First-principles data

Crystal & Space group & Case & Theory & Remark & Result \\
\hline
Ni5Zn4In & P4/mmm & - & GGA-PBEsol & - & N(E) within ~0.4 eV of E_F 0.486 states/eV per atom \\
Al2NiMo & Fm-3m & - & HSE03 & - & cell volume per atom 13.4 Å³ per atom \\
C5H9N9 & P21/m & - & HSE06 hybrid DFT & - & calculated E_gap 4.37 eV \\
ordered Cd0.5Zn0.5Se0.5S0.5 & R3m & - & r2SCAN meta-GGA & without LO-TO splitting & ω_max(Γ) 277 cm⁻¹ \\
SnInPd2Sr & P21/m & - & r2SCAN meta-GGA & - & interband imaginary permittivity ε″ at 0.5 eV 68; interband imaginary permittivity ε″ at 0.75 eV 47; interband imaginary permittivity ε″ at 1 eV 31; interband imaginary permittivity ε″ at 1.25 eV 24; interband imaginary permittivity ε″ at 1.5 eV 15; interband imaginary permittivity ε″ at 2 eV 8.7 \\
AlCuMg2 & P4mm & calcium replacing magnesium (next to 1 Al, 4 Cu and 8 Mg), 1 in every 16 substituted & r2SCAN meta-GGA & - & a 3.026 Å; c-axis length 7.698 Å; average distance from the dopant site to its 13 nearest neighbors 3.100 Å; lattice volume change on a per-atom basis 2.438 % \\
double perovskite RuLuBa2O6 & - & - & r2SCAN meta-GGA & - & formation energy relative to the convex hull 0.0 meV per atom; cohesive energy E_c 5.94 eV/atom; density 7.56 g/cm^3 \\
CoV6Si7 & P4/mmm & - & GGA-PBEsol & - & N(E) within ~0.4 eV of E_F 0.824 states/eV per atom \\